Computed values

## MoAuGeP3 (space group R3m)
derived from AFQMC on cohesion (with the RPA's size correction) results
cohesive energy gain due to electron correlation: 3.08 eV atom⁻¹

## Mg2In2Te5 (space group P-3m1)
r2SCAN+rVV10 results
hole eff. mass (ab plane): 0.79 m_e